First-principles data

Compound  Functional  Remark  Result
Pna21 BeSiN2(010) on F-43m BeSe(110)  r2SCAN+rVV10  -  work of separation (WoS) 0.99 J m-2; minimum interfacial distance 1.62 Å; dipole potential step across the interface -0.30 eV
Cmc2_1 Rb2Se3(010)/I-42d MgGeP2(001)  r2SCAN+rVV10  -  work of separation (WoS) 0.79 J m-2; minimum interfacial distance 2.29 Å; dipole potential step across the interface -2.25 eV
P42/mnm GeO2(110) on P3121 BaZnO2(01-12)  r2SCAN+rVV10  -  work of separation (WoS) 1.71 J m-2; minimum interfacial distance 1.78 Å; dipole potential step across the interface 2.42 eV
I-42m Cu2CdGeSe4(001)/F-43m SiGe(110)  r2SCAN+rVV10  -  work of separation (WoS) 0.68 J m-2; minimum interfacial distance 2.35 Å; dipole potential step across the interface -0.57 eV
P-3m1 MgI2(0001)/R-3m Sr2NI(0001)  r2SCAN+rVV10  -  work of separation (WoS) 0.142 J m-2; minimum interfacial distance 4.10 Å; dipole potential step across the interface 0.0400 eV
Fm-3m Cu(100) on Cmcm ZrTe5(010)  r2SCAN+rVV10  -  work of separation (WoS) 0.940 J m-2; minimum interfacial distance 2.41 Å; interfacial contact potential 0.108 eV
Fm-3m Al(100)/Pnma Sr2Sn(001)  r2SCAN+rVV10  this method failed a lab check: work of separation  work of separation (WoS) 1.23 J m-2
R-3c LaAlO3(11-20)/F-43m BN(110)  r2SCAN+rVV10  -  work of separation (WoS) 1.56 J m-2; minimum interfacial distance 1.53 Å; dipole potential step across the interface -2.04 eV
P63/mmc Ti2AlN(0001) on P-3m1 PtSe2(0001)  r2SCAN+rVV10  -  work of separation (WoS) 2.74 J m-2; minimum interfacial distance 2.36 Å; interfacial contact potential -0.0820 eV
Pnnm FeSe2(010) on C2/c Y2MoO6(110)  r2SCAN+rVV10  -  work of separation (WoS) 0.482 J m-2; minimum interfacial distance 1.95 Å; dipole potential step across the interface 0.0386 eV
Pmmn CrSBr(001)/I-42d AgAlS2(101)  r2SCAN+rVV10  -  work of separation (WoS) 0.18 J m-2; minimum interfacial distance 3.33 Å; dipole potential step across the interface -0.09 eV
Fm-3m TiN(100)/C2/m Ga2O3(100)  r2SCAN+rVV10  this method failed a lab check: work of separation  work of separation (WoS) 2.24 J m-2
F-43m LiZnP(110)/I-42d CuInSe2(110)  r2SCAN+rVV10  -  work of separation (WoS) 1.28 J m-2; minimum interfacial distance 2.27 Å; dipole potential step across the interface -0.779 eV
Pnnm FeSe2(010)/C2/m ZnV2O6(001)  r2SCAN+rVV10  -  work of separation (WoS) 0.76 J m-2; minimum interfacial distance 2.09 Å; dipole potential step across the interface 0.34 eV
Pnna GeAsSe(001) on Fm-3m HfO2(110)  r2SCAN+rVV10  -  work of separation (WoS) 0.47 J m-2; minimum interfacial distance 2.98 Å; dipole potential step across the interface -0.29 eV
Fm-3m Pt(111)/P4_2/nmc HfO2(101)  r2SCAN+rVV10  this method failed a lab check: work of separation  work of separation (WoS) 1.36 J m-2
4H SiC(10-10)/P4_2/mnm ZnF2(110)  r2SCAN+rVV10  -  work of separation (WoS) 2.57 J m-2; minimum interfacial distance 1.62 Å; dipole potential step across the interface -0.738 eV
P4_12_12 TeO2(101)/P4/nmm PbClF(001)  r2SCAN+rVV10  -  work of separation (WoS) 0.280 J m-2; minimum interfacial distance 2.32 Å; dipole potential step across the interface -1.07 eV
R-3m RbTbS2(10-14) on F-43m CdS(110)  r2SCAN+rVV10  -  work of separation (WoS) 0.687 J m-2; minimum interfacial distance 2.60 Å; dipole potential step across the interface -1.52 eV
P6_422 TaSi2(10-10)/Pm-3m LaZn(110)  r2SCAN+rVV10  -  work of separation (WoS) 2.92 J m-2; minimum interfacial distance 2.47 Å; interfacial contact potential 1.49 eV
P-62m TaN(10-10)/P6_3/mmc Al5C3N(0001)  r2SCAN+rVV10  this method failed a lab check: work of separation  work of separation (WoS) 2.52 J m-2
Pnma PtSi(100)/I-42d CuBSe2(110)  r2SCAN+rVV10  this method failed a lab check: work of separation  work of separation (WoS) 1.04 J m-2
Fm-3m Co(100)/Cmcm CaSO4(010)  r2SCAN+rVV10  this method failed a lab check: work of separation  work of separation (WoS) 0.49 J m-2
P6_3/mmc Ti(10-11)/F-43m ZnSe(110)  r2SCAN+rVV10  this method failed a lab check: work of separation  work of separation (WoS) 2.37 J m-2
Pnma YCuS2(001)/P-3m1 BaMg2As2(0001)  r2SCAN+rVV10  -  work of separation (WoS) 0.57 J m-2; minimum interfacial distance 2.36 Å; dipole potential step across the interface 0.25 eV
R-3m KHoS2(0001)/Pnma BaCl2(001)  r2SCAN+rVV10  -  work of separation (WoS) 0.54 J m-2; minimum interfacial distance 2.84 Å; dipole potential step across the interface -1.96 eV
Fm-3m Ca(111)/Fm-3m Co2FeAl(111)  r2SCAN+rVV10  -  work of separation (WoS) 2.91 J m-2; minimum interfacial distance 2.89 Å; interfacial contact potential -1.01 eV
P3121 GaAsO4(0001) on R-3c Al2O3(0001), fit 2  r2SCAN+rVV10  -  work of separation (WoS) 2.11 J m-2; minimum interfacial distance 1.83 Å; dipole potential step across the interface 0.00502 eV
Fm-3m HfN(100)/Pbca ZnSb(010)  r2SCAN+rVV10  this method failed a lab check: work of separation  work of separation (WoS) 1.39 J m-2
R-3 BaSnF6(01-12)/Pnma P2O5(100)  r2SCAN+rVV10  -  work of separation (WoS) 0.418 J m-2; minimum interfacial distance 2.63 Å; dipole potential step across the interface -0.0777 eV
Fddd Ag2SeO4(011) on I4/mcm SrS2(112)  r2SCAN+rVV10  -  work of separation (WoS) 1.34 J m-2; minimum interfacial distance 2.43 Å; dipole potential step across the interface 1.16 eV
C2/m As2Te3(100)/R-3m Ba3Nb2O8(0001)  r2SCAN+rVV10  -  work of separation (WoS) 0.29 J m-2; minimum interfacial distance 2.58 Å; dipole potential step across the interface 1.15 eV